According to r2SCAN, Zr2InGa2 [P4/mbm] has a colour CIELAB (L*) of 75, a colour CIELAB (a*) of 2, a colour CIELAB (b*) of -3 and a colour CIELAB (C*) of 3.
At the r2SCAN level, Sr3Mg3Al8 [Immm] shows a colour CIELAB (L*) of 83, a colour CIELAB (a*) of 1, a colour CIELAB (b*) of -3 and a colour CIELAB (C*) of 3.
At the r2SCAN level, Zr6TiGa2 [P-62m] shows a colour CIELAB (L*) of 80, a colour CIELAB (a*) of -1, a colour CIELAB (b*) of 6 and a colour CIELAB (C*) of 6.
At the r2SCAN level, RhPdZnSn [I-4m2] shows a colour CIELAB (L*) of 70, a colour CIELAB (a*) of 5, a colour CIELAB (b*) of -2 and a colour CIELAB (C*) of 6.
According to r2SCAN, Ca3Au4Zn7 [C2/m] has a colour CIELAB (L*) of 88, a colour CIELAB (a*) of -1, a colour CIELAB (b*) of 5 and a colour CIELAB (C*) of 5.
At the r2SCAN level, Ti5B6 [Cmmm] shows a colour CIELAB (L*) of 74, a colour CIELAB (a*) of 1, a colour CIELAB (b*) of -1 and a colour CIELAB (C*) of 1.
At the r2SCAN level, VMo4Al [C2/m] shows a colour CIELAB (L*) of 81, a colour CIELAB (a*) of 1, a colour CIELAB (b*) of 1 and a colour CIELAB (C*) of 2.
According to r2SCAN, Mg3RhAu [Cmcm] has a colour CIELAB (L*) of 78, a colour CIELAB (a*) of 3, a colour CIELAB (b*) of -2 and a colour CIELAB (C*) of 3.
According to r2SCAN, ScMgPd4In2 [R-3m] has a colour CIELAB (L*) of 75, a colour CIELAB (a*) of 0.00, a colour CIELAB (b*) of 5 and a colour CIELAB (C*) of 5.
At the r2SCAN level, V4C3 [Cmmm] shows a colour CIELAB (L*) of 79, a colour CIELAB (a*) of -1, a colour CIELAB (b*) of 6 and a colour CIELAB (C*) of 6.
At the r2SCAN level, ZrTi2Pt9 [P4/mmm] shows a colour CIELAB (L*) of 83, a colour CIELAB (a*) of 0.00, a colour CIELAB (b*) of 0.00 and a colour CIELAB (C*) of 0.00.
At the r2SCAN level, orthorhombic Er5Si4 shows a colour CIELAB (L*) of 75, a colour CIELAB (a*) of -2, a colour CIELAB (b*) of 6 and a colour CIELAB (C*) of 6.
At the r2SCAN level, Ca6ZnGa [I4/mmm] shows a colour CIELAB (L*) of 86, a colour CIELAB (a*) of -1, a colour CIELAB (b*) of 18 and a colour CIELAB (C*) of 18.
At the r2SCAN level, Ca2Pt2In3Sn [Cm] shows a colour CIELAB (L*) of 76, a colour CIELAB (a*) of 3, a colour CIELAB (b*) of -3 and a colour CIELAB (C*) of 4.
At the r2SCAN level, AgAu4Ga2 [C2/m] shows a colour CIELAB (L*) of 87, a colour CIELAB (a*) of 0.00, a colour CIELAB (b*) of 2 and a colour CIELAB (C*) of 2.
At the r2SCAN level, Y4BiN3 [P63/mmc] shows a colour CIELAB (L*) of 68, a colour CIELAB (a*) of 5, a colour CIELAB (b*) of 27 and a colour CIELAB (C*) of 28.
According to r2SCAN+rVV10, Zr2Te3 [C2/c] has a colour CIELAB (L*) of 67, a colour CIELAB (a*) of -2, a colour CIELAB (b*) of 1 and a colour CIELAB (C*) of 3.
According to r2SCAN, LaPd2Si3 [I4/mmm] has a colour CIELAB (L*) of 74, a colour CIELAB (a*) of 1, a colour CIELAB (b*) of 2 and a colour CIELAB (C*) of 2.
At the r2SCAN level, Nb3SiC [Cmcm] shows a colour CIELAB (L*) of 78, a colour CIELAB (a*) of 0.00, a colour CIELAB (b*) of 3 and a colour CIELAB (C*) of 3.
According to r2SCAN, NiAs-type titanium monoarsenide has a colour CIELAB (L*) of 73, a colour CIELAB (a*) of 1, a colour CIELAB (b*) of 3 and a colour CIELAB (C*) of 3.
At the r2SCAN level, Sc4Ru3Au [P4/mmm] shows a colour CIELAB (L*) of 73, a colour CIELAB (a*) of 6, a colour CIELAB (b*) of 7 and a colour CIELAB (C*) of 9.
According to r2SCAN, Ir6Ga3Sn2B2 [P-62m] has a colour CIELAB (L*) of 74, a colour CIELAB (a*) of 0.00, a colour CIELAB (b*) of 5 and a colour CIELAB (C*) of 5.
At the r2SCAN level, Zr2CuZn16 [R3m] shows a colour CIELAB (L*) of 77, a colour CIELAB (a*) of 2, a colour CIELAB (b*) of 0.00 and a colour CIELAB (C*) of 2.
According to r2SCAN, Sc2Au6Zn [P42/mnm] has a colour CIELAB (L*) of 81, a colour CIELAB (a*) of 2, a colour CIELAB (b*) of 15 and a colour CIELAB (C*) of 15.